According to r²SCAN, Ni3PtCu [C2/m] has a formation energy of 0.02 eV per atom.
At the r²SCAN+D3(BJ) level, Hg4SrZn3O8 [R-3m] shows a formation energy of -1.14 eV per atom.
According to r²SCAN+U+rVV10, Cs2SrVI6 [Fm-3m] has a formation energy of -1.51 eV per atom.
According to r²SCAN+rVV10, Pu2TeCl2 [R-3m] has a formation energy of -1.88 eV per atom.
According to r²SCAN+rVV10, Fe2Ga2Te5 [Pmmn] has a formation energy of -0.18 eV per atom.
At the PBEsol level, Y3RuZn2 [P4/mmm] shows a formation energy of -0.35 eV per atom.
At the r²SCAN+U+rVV10 level, LiMn2I6 [P-31m] shows a formation energy of -0.83 eV per atom.
At the HSE06+D3 level, In2Te [P-3m1] shows a formation energy of -0.21 eV per atom. As measured, In2Te (phase not stated) has a formation enthalpy of -19 kcal/mol (298 K).
At the PBEsol level, FeCoPd4Ni10 [C2/m] shows a formation energy of 0.06 eV per atom.
According to revTPSS, Sr2Au2GeSi [P4mm] (remark: doubtful: it includes the strain energy of another functional's geometry) has a formation energy of -0.50 eV per atom.
At the RPA@r²SCAN level, cesium tetrahydridoborate [F-43m] shows a formation energy of -0.45 eV per atom. Measurements on CsBH4 (Fm-3m) find a formation enthalpy of -264 kJ/mol (298 K).
According to r²SCAN, SrAg5Zn2 [Immm] has a formation energy of -0.10 eV per atom.